1. La2Ni9Ge in Cmmm: DFT-r2SCAN average Bader volume of La 19.2 Å³, average Bader volume of Ni 12.9 Å³, average Bader volume of Ge 15.9 Å³
2. Cd2ZnTe3 in Cc, Cd monovacancy (V_Cd), 4a (0, 0.08, 0): r²SCAN+rVV10 with HSE06 band edges (remark: further charges may be stable) (2+/0) CTL above the VBM 0.01 eV, (2+/0) CTL below the CBM 1.75 eV, (0/2-) CTL above the VBM 0.34 eV, (0/2-) CTL below the CBM 1.42 eV